orthorhombic Ra2GeO4 (Pnma, #62) by DFT-r2SCAN -> magnetic moment per formula unit 0.00 μB
monoclinic AuAl2TiS5 (Pc, #7) by r2SCAN+rVV10 -> magnetic moment per formula unit 0.05 μB
Li6NCl3 (R-3) by r2SCAN+D4 -> magnetic moment per formula unit 0.00 μB
rhombohedral FeNiO3 (R-3, #148) by DFT-r2SCAN -> magnetic moment per formula unit 2.0 μB
ThCr2Si2-type BaRh2As2 (I4/mmm, #139) by r2SCAN+rVV10 -> magnetic moment per formula unit 0.00 μB
triclinic Al2TiVO6 (P1, #1) by r2SCAN+U -> magnetic moment per formula unit 3.0 μB
hexagonal gadox by RS-DDH (remark: other calculations of this phase find no net moment) -> magnetic moment per formula unit 14.0 μB
monoclinic LaY3Sc4O12 (Pm, #6) by DFT-r2SCAN -> magnetic moment per formula unit 0.00 μB
monoclinic PbAuF5 (C2/c, #15) by r2SCAN+rVV10 -> magnetic moment per formula unit 0.00 μB
orthorhombic Sc14HfAl (Amm2, #38) by DFT-r2SCAN -> magnetic moment per formula unit 1.34 μB
tetragonal ZrTiN2 (P4/mmm, #123) by DFT-PBEsol -> magnetic moment per formula unit 0.00 μB
tetragonal AcTe3S (P4/nmm, #129) by DFT (LDA) -> magnetic moment per formula unit 0.00 μB
orthorhombic Cu3GaO6 (Pna2_1, #33) by DFT-r2SCAN -> magnetic moment per formula unit 2.0 μB
hexagonal LaGaAl (P-6m2, #187) by DFT-PBEsol -> magnetic moment per formula unit 0.00 μB
tetragonal BeAu2SiTe4 (I-4, #82) by DFT-r2SCAN -> magnetic moment per formula unit 0.00 μB
orthorhombic Pb2AlCl7 (Pmn2_1, #31) by r2SCAN+rVV10 -> magnetic moment per formula unit 0.00 μB